Simulation summary

When CoIn4 [Im-3m] is calculated with PBEsol+DMFT, the electronic heat capacity coefficient γ is 14.505 mJ/(mol K²).
When Ta4NiPt3Si4 [P-43m] is calculated with PBEsol+DMFT, the electronic heat capacity coefficient γ is 23.03 mJ/(mol K²).
When Hf5Mn4Cu [P4/mmm] is calculated with PBEsol+DMFT, the electronic heat capacity coefficient γ is 43.65 mJ/(mol K²).
We ran PBEsol+DMFT on CaPdAgPb2 [I-4m2] and found that its electronic heat capacity coefficient γ is 5.430 mJ/(mol K²).